Calculated properties

compound  symmetry  method  conventional cell volume (Z = 4) [Å³]
GaSe  P3m1  r2SCAN+D4  197.4